Simulation summary

hybrid DFT (HSE06) predicts that Ba2S4Sn(100) in Ama2, #40 (top layer a half-occupied layer of Ba, then S, from the bulk band edges) has an E_vac − E_VBM of 5.32 eV.

hybrid DFT (HSE06) predicts that the (11-20) surface of SiP2O7 in P63/m (ending in half a plane of O over half a plane of O and O, from the bulk band edges) has an E_vac − E_VBM of 11.76 eV.

hybrid DFT (HSE06) gives the (111) surface of CrVO4-type InPO4 in Cmcm (ending in half a plane of In over O, from the bulk band edges) an E_vac − E_VBM of 9.26 eV.

hybrid DFT (HSE06) gives the (010) surface of GaAl3N4 in Pm (ending in Al2N2 over GaAlN2, from the bulk band edges) an E_vac − E_VBM of 6.62 eV.